Computed values

[DFT (r2SCAN)] Zr2AlN (P63/mmc): unit cell volume = 131.3 Å³, number of formula units Z = 2